| compound | symmetry | method | result |
|---|---|---|---|
| rhombohedral Ga5Al3N8 | R3m | PET-OMAD-S (machine-learned potential) | cell volume V (hexagonal axes, 48 atoms) 530.4 Å³ |
| tetragonal LaAgW2O8 | I-4 | HSE | cell volume V (Z = 2) 342.3 Å³ |
| orthorhombic InRuCo2C | Cmmm | GGA-PBEsol | cell volume V 117.3 Å³; number of formula units Z 2; volume per atom 11.73 Å³ |
| rhombohedral PdAl | R-3m | PET-OMAD-S (machine-learned potential) | cell volume V (hexagonal axes, 6 atoms) 84.46 Å³ |